r2SCAN+rVV10 gives the Tl(0001)–WSe2 monolayer interface an unrelaxed work of adhesion of 0.428 J/m2, a height of the monolayer above the substrate surface of 3.266 angstrom, a contact work function of 3.559 eV and a vacuum level (VL) shift due to the added sheet of 0.339 eV. r2SCAN+rVV10 gives the Cu(100)–GeSe monolayer interface (remark: the sheet didn't stay whole) an unrelaxed work of adhesion of 1.33 J/m2, a height of the monolayer above the substrate surface of 2.33 angstrom, a contact work function of 4.63 eV and a vacuum level (VL) shift due to the added sheet of -0.258 eV. r2SCAN+rVV10 predicts that the TiSe2–WSe2 monolayer interface has an unrelaxed work of adhesion of 0.285 J/m2, a height of the monolayer above the substrate surface of 3.46 angstrom, a contact work function of 5.52 eV and a vacuum level (VL) shift due to the added sheet of -0.245 eV. r2SCAN+rVV10 gives the Mo(110)–SnS monolayer interface (remark: the sheet didn't stay whole) an unrelaxed work of adhesion of 4.40 J/m2, a contact work function of 4.75 eV and a vacuum level (VL) shift due to the added sheet of -0.392 eV.